DFT results

We ran r2SCAN + spin-orbit coupling on Rh3Co2 [#12] and found that its orbital moments (spins along b, Co) is 0.077 μB.
When C4H8CuO6 [#2] is calculated with r2SCAN + spin-orbit coupling, the orbital moments (spins along [1 0.03 0.42], Cu) is 0.025 μB and the orbital moments (spins along [−0.68 −0.61 1], Cu) is 0.026 μB.
When InCo2La2 [#65] is calculated with r2SCAN + spin-orbit coupling, the orbital moments (spins along a, Co) is 0.075 μB and the orbital moments (spins along c, Co) is 0.069 μB.
We ran r2SCAN + spin-orbit coupling on Rb2TcI4Cl2 [C2/m] and found that its orbital moments (spins along [1 0 0.82], Cl) is 0.001 μB.
We ran r2SCAN + spin-orbit coupling on Zn7Co5La [#44] and found that its orbital moments (spins along a, La) is -0.004 μB.
When GaNi3 [#194] is calculated with r2SCAN + spin-orbit coupling, the orbital moments (spins along [210], Ni) is 0.023 μB and the orbital moments (spins along b, Ni) is 0.023 μB.
When FeHf3Sc3As2 [#189] is calculated with r2SCAN + spin-orbit coupling, the orbital moments (spins along c, Sc) is -0.005 μB, the orbital moments (spins along c, Hf) is -0.003 μB and the orbital moments (spins along a, Hf) is -0.007 μB.
We ran r2SCAN + spin-orbit coupling on AlPtFe [#63] and found that its orbital moments (spins along b, Pt) is 0.017 μB, its orbital moments (spins along b, Al) is 0.001 μB and its orbital moments (spins along a, Pt) is 0.025 μB.
When TaFeCo [Imma] is calculated with r2SCAN + spin-orbit coupling, the orbital moments (spins along c, Fe) is 0.071 μB, the orbital moments (spins along c, Co) is 0.124 μB, the orbital moments (spins along b, Ta) is -0.028 μB, the orbital moments (spins along b, Fe) is 0.071 μB and the orbital moments (spins along b, Co) is 0.110 μB.
We ran r2SCAN + spin-orbit coupling on NbGdRa2O6 [#225] and found that its orbital moments (spins along a, Gd) is 0.012 μB.
We ran r2SCAN + spin-orbit coupling on VMnRuRh [F-43m] and found that its orbital moments (spins along a, Mn) is 0.013 μB, its orbital moments (spins along a, Ru) is -0.006 μB and its orbital moments (spins along a, Rh) is 0.017 μB.
We ran r2SCAN + spin-orbit coupling on AlGaFe4Ti2 [#123] and found that its orbital moments (spins along [1 −1 0], Fe) is 0.027 μB.
When Cu2Co3La [#191] is calculated with r2SCAN + spin-orbit coupling, the orbital moments (spins along c, Co) is 0.072 μB and the orbital moments (spins along a, Co) is 0.067 μB.
When InCo4Mn [#216] is calculated with r2SCAN + spin-orbit coupling, the orbital moments (spins along a, Mn) is 0.014 μB and the orbital moments (spins along a, Co) is 0.081 μB.
We ran r2SCAN + spin-orbit coupling on Cs3MnO4 [Imm2] and found that its orbital moments (spins along a, Mn) is -0.023 μB and its orbital moments (spins along b, Mn) is -0.023 μB.
We ran r2SCAN + spin-orbit coupling on Al2AgIr2CrTi2 [#115] and found that its orbital moments (spins along c, Ag) is 0.002 μB.
We ran r2SCAN + spin-orbit coupling on BiMn2Te [#187] and found that its orbital moments (spins along c, Mn) is 0.050 μB.
When Pd14PtAg [Amm2] is calculated with r2SCAN + spin-orbit coupling, the orbital moments (spins along c, Pt) is 0.187 μB.
We ran r2SCAN + spin-orbit coupling on CuFeTa4 [#124] and found that its orbital moments (spins along c, Ta) is -0.010 μB, its orbital moments (spins along c, Fe) is 0.087 μB and its orbital moments (spins along a, Fe) is 0.032 μB.
We ran r2SCAN + spin-orbit coupling on Fe3Ti3Ge2Si [#189] and found that its orbital moments (spins along [120], Ti) is 0.000 μB.
We ran r2SCAN + spin-orbit coupling on MnFe2CoP2 [Pmc21] and found that its orbital moments (spins along a, Co) is -0.002 μB and its orbital moments (spins along c, Co) is -0.004 μB.
When CaV(CO3)2 [R-3] is calculated with r2SCAN + spin-orbit coupling, the orbital moments (spins along c, V) is -0.025 μB and the orbital moments (spins along a, V) is -0.027 μB.
When NiPt3Cu2 [P4/mmm] is calculated with r2SCAN + spin-orbit coupling, the orbital moments (spins along c, Cu) is -0.003 μB and the orbital moments (spins along a, Cu) is -0.007 μB.
When CoMnTa2 [#225] is calculated with r2SCAN + spin-orbit coupling, the orbital moments (spins along a, Ta) is -0.016 μB, the orbital moments (spins along a, Mn) is -0.012 μB and the orbital moments (spins along a, Co) is 0.092 μB.